r2SCAN predicts that tetragonal palladium aluminum telluride (Pd6AlTe) in P4/mmm has a heat of formation of -0.40 eV atom⁻¹.
optB86b-vdW predicts that orthorhombic Hf-Zr-Co-Ni compound HfZrCoNi in Amm2 has an average DOS within approximately ±0.4 eV of the Fermi level of 0.791 states/eV per atom.
r2SCAN predicts that monoclinic Ca-Ir-Sn compound Ca2Ir2Sn in C2/c has a calcium 3d density of states at the Fermi energy per eV per calcium atom of 0.078, an iridium 5d density of states at the Fermi energy per eV per iridium atom of 0.15, a tin 5s density of states at the Fermi energy per eV per tin atom of 0.010 and a tin 5p density of states at the Fermi energy per eV per tin atom of 0.23.
r2SCAN+U gives tetragonal hafnium molybdenum oxide (HfMoO4) in I41/amd a conduction-band effective mass of 1.10 m_e.
r2SCAN gives a neutral Sn vacancy in kagome FeSn in P6/mmm (site 2d at 1/3 2/3 0.5, Sn-rich) (remark: ends as Fe on Sn's site beside a vacancy of Fe) a formation energy before relaxation of 2.18 eV and a change in total magnetization of 0.9 μ_B.
HSE06 + SOC gives electrons as charge carriers in monoclinic O9P3Y in Cc a Seebeck coefficient S at T = 300 K and doping concentration 1e+18 cm⁻³ of -417 uV/K, a Seebeck coefficient S at T = 300 K and doping concentration 1e+19 cm⁻³ of -225 uV/K and a Seebeck coefficient S at T = 300 K and doping concentration 1e+20 cm⁻³ of -75 uV/K.
r2SCAN+rVV10 predicts that hexagonal La10Sb3Te3 in P-62m has a position of the reflectivity dip of 540 nm and a reflectance at the dip minimum of 27 %.
r2SCAN with HSE06 band edges gives a Mg-on-Ga substitution in monoclinic strontium gallium phosphide (Sr3Ga2P4) in C2/c (at the defect's most favorable μ limit) a defect formation energy at the valence band maximum (q = +1) of 1.03 eV, a defect formation energy at the valence band maximum (q = 0) of 0.98 eV and a defect formation energy at the valence band maximum (q = -1) of 1.00 eV.
r2SCAN predicts that tetragonal CeO2TeY in I4mm has a conduction-band effective mass of 2.10 m_e.
r2SCAN+rVV10 with HSE06 band edges predicts that a Pm-on-Y substitution in orthorhombic yttrium gallium sulfide (YGaS3) in Ama2 (at the defect's most favorable μ limit) has a formation energy for EF in the middle of the band gap of 0.30 eV.
r2SCAN+U predicts that SrMgVF6 in P-31c has an average Sr vibrational frequency ωav of 137 1/cm, an average Mg vibrational frequency ωav of 352 1/cm, an average V vibrational frequency ωav of 265 1/cm and an average F vibrational frequency ωav of 282 1/cm.
r2SCAN+rVV10 and r2SCAN gives monoclinic ordered MgSnAs1.5P0.5 in C2 a C11 of 91.5 GPa, a C12 of 46.8 GPa, a C13 of 33.3 GPa, a C22 of 80.8 GPa, a C23 of 46.0 GPa and a C33 of 91.0 GPa.
r2SCAN gives Mg0.5Zn0.5SiO3 orthopyroxene an EFG Vzz (Mg) of -1.20 ×10²¹ V/m², an EFG asymmetry parameter η at the Mg site of 0.29, a magnitude of CQ(Mg) of 5.79 MHz, a highest ν_NQR(Mg) of 1.71 MHz, an EFG Vzz (Zn) of -9.17 ×10²¹ V/m² and an EFG asymmetry parameter η at the Zn site of 0.24.
HSE06 + SOC predicts that holes in BaAu2SiSe3S in P1 has a Seebeck coefficient S at T = 300 K and doping concentration 1e+18 cm⁻³ of 404 uV/K, a Seebeck coefficient S at T = 300 K and doping concentration 1e+19 cm⁻³ of 211 uV/K and a Seebeck coefficient S at T = 300 K and doping concentration 1e+20 cm⁻³ of 66 uV/K.
r2SCAN+rVV10 predicts that Ba2Ag2SeS2 in C2/m has a heat of formation of -1.40 eV atom⁻¹.
r2SCAN predicts that Pd2Pt in I4/mmm has a heat of formation of -0.02 eV atom⁻¹.
PBEsol gives the (12-1) surface of Zn2HfTiN4 in Pc (remark: may be polar) a surface formation energy of 1.40 J/m2.
r2SCAN predicts that tetragonal ordered ZnS0.375Se0.5Te0.125 in P4/mmm has a reflectance at 589 nm of 30.57 %, a refractive index n (λ = 589 nm) of 3.455, an imaginary part of the refractive index at 589 nm of 0.238, a refractive index n (λ = 193 nm) of 1.504 and an imaginary part of the refractive index at 193 nm of 2.119.
r2SCAN gives monoclinic GaLiSSe in Cc a ratio of bulk modulus to shear modulus of 2.01, a longitudinal sound velocity of 4.50 km/s, a transverse acoustic velocity of 2.46 km/s, a vm of 2.74 km/s, a ΘD of 293 K and a minimum lattice thermal conductivity of 0.68 W/m-K.
r2SCAN+rVV10 gives orthorhombic C4H14F5N2Sc in Ibam a band gap pressure coefficient of -48.3 meV/GPa, a theoretical ∂Eg/∂(ln V) of 1.47 eV, a theoretical change in the smallest direct energy gap per unit volumetric strain of 1.36 eV and a B of 30.5 GPa.
r2SCAN gives orthorhombic Ba-Rh-Ag compound Ba2RhAg in Amm2 an average Bader charge of Ba of 1.10 e, an average Bader charge of Rh of -1.32 e and an average Bader charge of Ag of -0.87 e.
PET-OMAD-S (machine-learned potential) gives orthorhombic zirconium vanadium boride (Zr2VB4) in Immm (+2.4% (001) biaxial strain) a lowest zone-centre optic mode frequency (negative when imaginary) of 168.7 1/cm.
r2SCAN+rVV10 shifted to the HSE06 gap predicts that triclinic C11H14Cl2N2Sn in P-1 has an energy at which direct absorption first reaches 1 per micrometre of 3.71 eV, a theoretical absorption onset relative to the band gap of 0.14 eV, an energy at which direct absorption first reaches 10 per micrometre of 3.96 eV, an α_direct at λ = 589 nm of 0.00 per μm and an ideal solar cell efficiency for a 0.5 μm thick absorber with direct absorption only of 0.5 %.
r2SCAN+rVV10 predicts that the Mössbauer signal from 119Sn nuclei in monoclinic rubidium plutonium tin selenide (RbPuSnSe3) in P21/m has a Sn isomer shift relative to CaSnO3 or SnO2 of 2.84 mm/s, a quadrupole splitting (QS) at the Sn site of 0.95 mm/s, an EFG Vzz (Sn) of -11.4 ×10²¹ V/m² and an EFG asymmetry parameter η at the Sn site of 0.15.
rVV10 gives a S-on-P substitution (3-fold site) in trigonal rhodium nickel phosphide (RhNiP) in P31m (site fraction 1/9) an average DOS within approximately ±0.4 eV of the Fermi level of 0.446 states/eV per atom.
r2SCAN + SOC predicts that electrons as charge carriers in parkerite-type Bi2Pd3Se2 (remark: The undoped crystal's own electrons and holes change the coefficient by 10 μV/K or more up to 10²¹ per cm³ at 300 K, up to 10²¹ at 600 K and up to 10²¹ at 900 K, and the second set's often at heavier doping and lower temperature too. Those values hang on the overlap, and on giving electrons and holes the same relaxation time. r2SCAN can close a real gap. HSE06 gives these bands no gap) has a Seebeck coefficient S at T = 900 K and doping concentration 1e+18 cm⁻³ of -13 uV/K, a Seebeck coefficient S at T = 900 K and doping concentration 1e+19 cm⁻³ of -13 uV/K, a Seebeck coefficient S at T = 900 K and doping concentration 1e+20 cm⁻³ of -13 uV/K and a Seebeck coefficient S at T = 900 K and doping concentration 1e+21 cm⁻³ of -6 uV/K.
r2SCAN+rVV10 predicts that tetragonal calcium iron ruthenium boride (Ca2FeRuB2) in P-4m2 has a calcium 3d density of states at the Fermi energy per eV per calcium atom of 0.21, an iron 3d density of states at the Fermi energy per eV per iron atom of 0.73, a ruthenium 4d density of states at the Fermi energy per eV per ruthenium atom of 0.31 and a boron 2p density of states at the Fermi energy per eV per boron atom of 0.15.
r2SCAN predicts that orthorhombic barium strontium copper germanide (BaSrCuGe3) in Fmmm has a 5p orbital population per Ba atom (occupied states) of 6.0, an occupied Ba 5p band centre relative to EF of -13.68 eV, a 3d orbital population per Cu atom (occupied states) of 9.8, an occupied Cu 3d band centre relative to EF of -3.21 eV, a 4s orbital population per Ge atom (occupied states) of 1.5 and an occupied Ge 4s band centre relative to EF of -8.67 eV.
r2SCAN+rVV10 gives monoclinic C2H6N8O3Pb in P21/c an electron DOS mass mde of 5.9 m_e, a Nc at 300 K of 3.6e+20 cm⁻³, a CB1–CB2 separation of 0.00 eV, an effective mass of a hole (m*h) of 8.5 m_e, an effective hole mass for density of states calculations of 11 m_e and a valence band effective density of states Nv at 300 K of 8.8e+20 cm⁻³.
r2SCAN-L predicts that orthorhombic Cr-Pt-Rh compound Cr2PtRh5 in Fmm2 (closely spaced dopants) (remark: doubtful: it includes the strain energy of another functional's geometry) has a pair interaction energy E_int (negative values indicate attraction) of 0.022 eV.
r2SCAN gives tetragonal Nb-V-Fe compound Nb2VFe in P4/mmm a mass per unit volume of 8.04 g/cc.
r2SCAN gives orthorhombic niobium molybdenum boride (NbMo2B4) in Immm a niobium 4d density of states at the Fermi energy per eV per niobium atom of 0.44, a molybdenum 4d density of states at the Fermi energy per eV per molybdenum atom of 0.77 and a boron 2p density of states at the Fermi energy per eV per boron atom of 0.084.